Calculated properties

Compound	Symmetry	Method	Result
HgP2	Pna21	r2SCAN meta-GGA	bulk elastic modulus 63 GPa
Tl6VBr8	Fm-3m	r²SCAN+U+rVV10	ΔE to next VB (same spin) 0.08 eV
rhombohedral Hf2ZrC2	R-3m	r²SCAN, intrinsic part, bands filled at 300 K	r2SCAN spin Hall conductivity with spin polarization parallel to the spin current 93 ħ/e S/cm; spin Hall conductivity (r2SCAN) -112 ħ/e S/cm
Ca3Fe4Si4	I-43m	r2SCAN meta-GGA	average volume per atom 17.9 Å3/atom
orthorhombic ZrNbO4	Cmmm	HSE06 hybrid DFT	largest magnitude of the magnetisation integrated over one Nb-centred atomic sphere 0.49 μB
Cu6MgOF11	P1	r²SCAN+U	maximum spin moment within an atomic sphere 0.79 μB
cubic YScNi2	Fm-3m	r2SCAN meta-GGA	interband part of Im ε(ω) at a photon energy of 3 eV 11; interband part of Im ε(ω) at a photon energy of 5 eV 6.9
tetragonal TiNb2Si2	P4/mbm	r2SCAN meta-GGA	G-modulus 134 GPa; E-modulus 325 GPa; transverse contraction ratio 0.22; density 6.20 g/cc; bulk modulus B 191 GPa; universal anisotropy factor AU 0.06